{"compound": "Zn3TeS2", "space_group": "Cc", "method": "DFT-r2SCAN", "isochoric specific heat capacity (298 K) [J/(g K)]": 0.358}
{"compound": "LuRbS2", "space_group": "R-3m, no. 166", "method": "r2SCAN+rVV10", "isochoric specific heat capacity (298 K) [J/(g K)]": 0.289}
{"compound": "orthorhombic caesium aluminium hydride", "method": "DFT-r2SCAN", "isochoric specific heat capacity (298 K) [J/(g K)]": 0.520}
{"compound": "Bi7O5F11", "space_group": "C2, no. 5", "method": "DFT-r2SCAN", "isochoric specific heat capacity (298 K) [J/(g K)]": 0.289}
{"compound": "Zn2MgSe3", "space_group": "Cc, no. 9", "method": "DFT-r2SCAN", "isochoric specific heat capacity (298 K) [J/(g K)]": 0.358}
{"compound": "Mg2TeSe", "space_group": "I-42d", "method": "r2SCAN+rVV10", "isochoric specific heat capacity (298 K) [J/(g K)]": 0.363}
{"compound": "ZnFeTiP3O12", "space_group": "R3c, no. 161", "method": "r2SCAN+U", "isochoric specific heat capacity (298 K) [J/(g K)]": 0.648}